First-principles data

monoclinic ZnBa₂AsSb (P2₁/m, monoclinic) by DFT-HSE06 → mean distance from Ba to its 2 nearest neighbours 3.201 Å